Simulation summary

Q: What does r²SCAN+rVV10 give for CdCl6IrRb (space group P312)?
A: The pressure derivative of the band gap is -4.3 meV/GPa, the theoretical V(dE_g/dV) is 0.08 eV, the theoretical direct-gap volume deformation potential aV is -0.19 eV and the B is 19.3 GPa.

Task: estimate the r²SCAN+rVV10 result for Br4RbSTa (space group C2).
Answer: pressure derivative of the band gap -156 meV/GPa, theoretical V(dE_g/dV) 2.26 eV, theoretical direct-gap volume deformation potential aV 1.73 eV and B 14.5 GPa

Task: estimate the r2SCAN result for CuO2Pt (space group Pmna).
Answer: pressure derivative of the band gap 6.0 meV/GPa, theoretical V(dE_g/dV) -1.04 eV, theoretical direct-gap volume deformation potential aV -1.68 eV, fractional change in magnetic moment per fractional change in volume 0.07 and B 175 GPa

Task: estimate the r2SCAN result for SZn (space group P3m1).
Answer: pressure derivative of the band gap 59.0 meV/GPa, theoretical V(dE_g/dV) -4.63 eV, theoretical direct-gap volume deformation potential aV -4.63 eV and B 78.5 GPa
In experiments on SZn (phase not stated), the pressure slope of the gap is 67 meV/GPa. In experiments on SZn (zincblende, F-43m), the bulk modulus is 77 GPa.

Task: estimate the r2SCAN result for Cu2V2O7 (space group Fdd2).
Answer: pressure derivative of the band gap -11.8 meV/GPa, theoretical V(dE_g/dV) 0.80 eV, theoretical direct-gap volume deformation potential aV 0.71 eV, fractional change in magnetic moment per fractional change in volume 0.25 and B 67.7 GPa
In the lab, Cu2V2O7 (phase not stated) shows a bulk modulus of 64 GPa.

Q: What does r2SCAN give for SeZn (space group P42/mnm)?
A: The pressure derivative of the band gap is 66.3 meV/GPa, the theoretical V(dE_g/dV) is -3.91 eV, the theoretical direct-gap volume deformation potential aV is -3.91 eV and the B is 58.9 GPa.
As measured, SeZn (F-43m) has a bulk modulus of 64.57 GPa. As measured, SeZn (zincblende, F-43m) has a pressure slope of the gap of 70 meV/GPa.

Task: estimate the r²SCAN+rVV10 result for Cs2SiSe4 (space group C2/m).
Answer: pressure derivative of the band gap -73.4 meV/GPa, theoretical V(dE_g/dV) 1.21 eV, theoretical direct-gap volume deformation potential aV 1.35 eV and B 16.5 GPa

Task: estimate the r²SCAN+rVV10 result for CuSbSrTe3 (space group P21/m).
Answer: pressure derivative of the band gap 64.6 meV/GPa, theoretical V(dE_g/dV) -2.44 eV, theoretical direct-gap volume deformation potential aV -2.67 eV and B 37.8 GPa

Task: estimate the r2SCAN result for Mg6CdZnO8 (space group P4/mmm).
Answer: pressure derivative of the band gap 21.4 meV/GPa, theoretical V(dE_g/dV) -3.53 eV and B 165 GPa

Q: What does r2SCAN give for F5InSr (space group C2/c)?
A: The pressure derivative of the band gap is 65.6 meV/GPa, the theoretical V(dE_g/dV) is -4.32 eV, the theoretical direct-gap volume deformation potential aV is -4.32 eV and the B is 65.8 GPa.

Q: What does r2SCAN give for CrSbTe (space group P213)?
A: The pressure derivative of the band gap is 28.7 meV/GPa, the theoretical V(dE_g/dV) is -1.86 eV, the theoretical direct-gap volume deformation potential aV is -1.54 eV, the fractional change in magnetic moment per fractional change in volume is 0.60 and the B is 65.0 GPa.

Task: estimate the r2SCAN result for YCd4O(BO3)3 (space group Cm).
Answer: pressure derivative of the band gap 32.1 meV/GPa, theoretical V(dE_g/dV) -4.06 eV, theoretical direct-gap volume deformation potential aV -4.81 eV and B 127 GPa

Q: What does r²SCAN+rVV10 give for Ba2OSe (space group P4/nmm)?
A: The pressure derivative of the band gap is -55.2 meV/GPa, the theoretical V(dE_g/dV) is 2.44 eV, the theoretical direct-gap volume deformation potential aV is 2.16 eV and the B is 44.1 GPa.

Q: What does r2SCAN give for cubic double perovskite MgO6Sr2Te?
A: The pressure derivative of the band gap is 62.7 meV/GPa, the theoretical V(dE_g/dV) is -8.53 eV, the theoretical direct-gap volume deformation potential aV is -8.53 eV and the B is 136 GPa.

Task: estimate the r2SCAN result for InMgS4Y (space group Imma).
Answer: pressure derivative of the band gap 15.0 meV/GPa, theoretical V(dE_g/dV) -1.06 eV, theoretical direct-gap volume deformation potential aV -1.06 eV and B 70.7 GPa

Q: What does r2SCAN give for BeGe2N4Zn (space group I-4)?
A: The pressure derivative of the band gap is 30.1 meV/GPa, the theoretical V(dE_g/dV) is -5.91 eV, the theoretical direct-gap volume deformation potential aV is -5.91 eV and the B is 197 GPa.

Q: What does r2SCAN give for Ho2(C2O4)(HPO3)2·4H2O (space group P-1) (remark: 4f levels left out)?
A: The pressure derivative of the band gap is 11.0 meV/GPa, the theoretical V(dE_g/dV) is -0.49 eV, the theoretical direct-gap volume deformation potential aV is 0.14 eV and the B is 44.2 GPa.

Q: What does r²SCAN+U give for Cr2TeO6 (space group P42/mnm)?
A: The pressure derivative of the band gap is 15.9 meV/GPa, the theoretical V(dE_g/dV) is -3.51 eV, the theoretical direct-gap volume deformation potential aV is -3.51 eV, the fractional change in magnetic moment per fractional change in volume is 0.21 and the B is 220 GPa.

Q: What does r2SCAN give for AlB12C2 (space group Cm)?
A: The pressure derivative of the band gap is -1.8 meV/GPa, the theoretical V(dE_g/dV) is 0.42 eV, the theoretical direct-gap volume deformation potential aV is -0.04 eV, the fractional change in magnetic moment per fractional change in volume is 0.34 and the B is 230 GPa.

Q: What does r²SCAN+rVV10 give for SnBr4·5H2O (space group C2/c)?
A: The pressure derivative of the band gap is 35.4 meV/GPa, the theoretical V(dE_g/dV) is -0.63 eV, the theoretical direct-gap volume deformation potential aV is -0.63 eV and the B is 17.7 GPa.

Q: What does r2SCAN give for Al3Ca2H3O8 (space group Cmce)?
A: The pressure derivative of the band gap is 46.4 meV/GPa, the theoretical V(dE_g/dV) is -4.33 eV, the theoretical direct-gap volume deformation potential aV is -4.62 eV and the B is 93.3 GPa.

Task: estimate the r2SCAN result for Cs2O3Pb (space group Cmcm).
Answer: pressure derivative of the band gap 66.5 meV/GPa, theoretical V(dE_g/dV) -2.78 eV, theoretical direct-gap volume deformation potential aV -2.92 eV and B 41.8 GPa

Q: What does r²SCAN+rVV10 give for Cu2MoS4 (space group P-42m)?
A: The pressure derivative of the band gap is -82.1 meV/GPa, the theoretical V(dE_g/dV) is 1.93 eV, the theoretical direct-gap volume deformation potential aV is 0.82 eV and the B is 23.5 GPa.

Q: What does r²SCAN+U give for BiCr2CuO8 (space group I-4m2)?
A: The pressure derivative of the band gap is -5.3 meV/GPa, the theoretical V(dE_g/dV) is 0.50 eV, the theoretical direct-gap volume deformation potential aV is 0.33 eV and the B is 94.6 GPa.